Calculated properties

compound & symmetry & theory & result \\
\hline
pyrite-type copper diselenide & - & DFT (LDA) & volume of the conventional unit cell (Z = 4) 214.7 Å³ \\
SbPoCl & P63mc & HSE06+D3 & unit cell volume 180.4 Å³; number of formula units Z 2 \\